Calculated properties

According to DFT (r2SCAN), Rb3Bi4O12 (space group Im-3m) has a volume of the conventional unit cell (Z = 2) of 602.7 Å³.